DFT results

BaAu2S4O16 (space group I422, no. 97)
functional: G0W0 with spin-orbit coupling
calculated energy band gap: 4.50 eV

Li2CdSnTe4 (space group I-42m)
functional: HSE06
calculated Eg (direct): 1.62 eV
mass per unit volume: 4.73 g cm⁻³
energy above the lowest-energy combination of other phases: -14 meV per atom